Computed values

Sm₂MnTiO₆ in #14 by Slack's formula on r²SCAN+U's elastic constants → lattice thermal conductivity at 300 K by Slack's formula 5.6 W/(m K)